At the DFT-r2SCAN level, HfFePt2 [P4/mmm] shows a single-crystal elastic constant C11 of 280 GPa, a single-crystal elastic constant C12 of 169 GPa, a single-crystal elastic constant C13 of 151 GPa, a single-crystal elastic constant C33 of 349 GPa, a single-crystal elastic constant C44 of 107 GPa and a single-crystal elastic constant C66 of 155 GPa.